We ran r²SCAN on LiCdInTe3 (P1) and found that its volume of the unit cell (Z = 1) is 203.5 Å³. We ran r²SCAN on Ba<sub>2</sub>IrNiZn<sub>6</sub> (#166) and found that its volume of the unit cell (hexagonal axes, Z = 3) is 646.3 Å³. We ran optB88-vdW on CsAuZnTe<sub>2</sub> (#67) and found that its volume of the unit cell is 709.8 Å³, its number of atoms in the cell is 20 and its volume per atom is 35.49 Å³. When Ca2ScNbO6 (R3) is calculated with r²SCAN, the volume of the unit cell (hexagonal axes) is 374.1 Å³, the number of formula units Z is 3 and the volume per atom is 12.47 Å³. We ran HSE06 on CsTlMgSnO<sub>4</sub> (#129) and found that its volume of the unit cell (16 atoms) is 275.0 Å³. When Hf<sub>6</sub>PdSn (#200) is calculated with r²SCAN, the volume of the unit cell (Z = 1) is 165.4 Å³. We ran BEEF-vdW on VTe<sub>2</sub> (#164) (remark: doubtful: it relaxed to a cell whose proportions differ from the given one's by over 8%) and found that its volume of the unit cell (Z = 1) is 82.18 Å³. When In8As3Sb5 (C222) is calculated with r²SCAN, the volume of the unit cell is 826.0 Å³, the number of formula units Z is 2 and the volume per atom is 25.81 Å³. When zinc-blende GaP is calculated with PBEsol, the volume of the unit cell is 160.8 Å³ and the number of formula units Z is 4. When Zr2Ni2In (P4/mbm) is calculated with SevenNet-l3i5 (machine-learned potential), the volume of the unit cell is 174.6 Å³ and the number of atoms in the cell is 10. We ran r²SCAN on SrAu<sub>3</sub>In<sub>3</sub> (#59) and found that its volume of the unit cell (14 atoms) is 328.4 Å³. We ran PBE on Sc<sub>2</sub>CS (#156) and found that its volume of the unit cell is 80.13 Å³ and its number of atoms in the cell is 4. When CdZrTe<sub>2</sub>I<sub>2</sub> (#164) is calculated with r2SCAN+D4, the volume of the unit cell is 205.2 Å³ and the number of atoms in the cell is 6. We ran r2SCAN+rVV10 on PbTa<sub>2</sub>O<sub>6</sub> (#123) and found that its volume of the unit cell (9 atoms) is 123.9 Å³. We ran MACE-MPA-0 (machine-learned potential) on Ba<sub>2</sub>HgGa<sub>2</sub>O<sub>6</sub> (#166) and found that its volume of the unit cell (hexagonal axes, 33 atoms) is 593.6 Å³ and its volume per atom is 17.99 Å³. When Mn<sub>4</sub>Te<sub>3</sub>Se (#221) is calculated with LDA (remark: not the ground state), the volume of the unit cell is 162.4 Å³ and the number of formula units Z is 1. We ran r²SCAN on C<sub>2</sub>SiGe<sub>3</sub> (#8) and found that its volume of the unit cell is 175.2 Å³, its number of formula units Z is 2 and its volume per atom is 14.60 Å³. We ran PBEsol on VNi4Si5 (P3m1) and found that its volume of the unit cell (10 atoms) is 129.1 Å³. We ran r²SCAN on orthorhombic CaZrO<sub>3</sub> (#62) and found that its volume of the unit cell is 258.0 Å³, its number of formula units Z is 4 and its volume per atom is 12.90 Å³. When Sr<sub>3</sub>CaAg<sub>6</sub>In<sub>2</sub> (#6) is calculated with PBEsol, the volume of the unit cell (12 atoms) is 299.6 Å³ and the volume per atom is 24.96 Å³. We ran r²SCAN on ZnSiN<sub>2</sub> (#160) and found that its volume of the unit cell (hexagonal axes) is 125.8 Å³ and its number of atoms in the cell is 12. We ran BLYP on Ca<sub>2</sub>Sc<sub>2</sub>O<sub>5</sub> (#123) and found that its volume of the unit cell is 128.1 Å³ and its number of formula units Z is 1. We ran PET-OMAD-S (machine-learned potential) on Pd5CdSb (P4/mmm) and found that its volume of the unit cell (Z = 1) is 118.1 Å³ and its volume per atom is 16.87 Å³. When SrIr<sub>2</sub>Si<sub>2</sub> (#139) is calculated with r²SCAN, the volume of the unit cell is 178.3 Å³ and the number of atoms in the cell is 10. We ran PET-OMat-S (machine-learned potential) on LiZrPtTl (F-43m) and found that its volume of the unit cell is 286.4 Å³ and its number of atoms in the cell is 16. When SnSi2O6 (C2) is calculated with rigid-ion Morse (force field), the volume of the unit cell is 266.8 Å³ and the number of formula units Z is 2. When LiMnAs (#129) is calculated with PET-OMat-S (machine-learned potential), the volume of the unit cell (Z = 2) is 89.40 Å³ and the volume per atom is 14.90 Å³. When Sc<sub>4</sub>RuCu (#123) is calculated with SevenNet-0 (machine-learned potential), the volume of the unit cell (Z = 1) is 119.5 Å³. When ordered AgI<sub>0.25</sub>Cl<sub>0.75</sub> (#221) is calculated with PET-OMAD-S (machine-learned potential), the volume of the unit cell (8 atoms) is 176.7 Å³. We ran r2SCAN+D4 on S<sub>2</sub>O<sub>7</sub>I<sub>6</sub>Cl<sub>4</sub> (#1) and found that its volume of the unit cell (19 atoms) is 524.4 Å³. When Pb2Bi2Se5 (P-3m1) is calculated with r2SCAN+rVV10, the volume of the unit cell (Z = 1) is 261.5 Å³. When Al<sub>4</sub>NAs<sub>2</sub>P (#82) is calculated with PET-OMAD-S (machine-learned potential), the volume of the unit cell (16 atoms) is 292.9 Å³ and the volume per atom is 18.31 Å³.